* tetragonal SrIrGe$_3$ (space group I4mm): r²SCAN phonon energy at 50% accumulation of the 77 K electrical resistivity 13 meV
* NiAs-type ScTe (space group P63/mmc): PBEsol with spin–orbit coupling phonon energy at 50% accumulation of the 77 K electrical resistivity 9.9 meV
* Y3Pd5 (space group Cmcm): r²SCAN phonon energy at 50% accumulation of the 77 K electrical resistivity 8.6 meV
* orthorhombic NbFeP (space group Pnma): r²SCAN phonon energy at 50% accumulation of the 77 K electrical resistivity 20 meV
* Nb4Ni2N (space group Fd-3m): r²SCAN phonon energy at 50% accumulation of the 77 K electrical resistivity 17 meV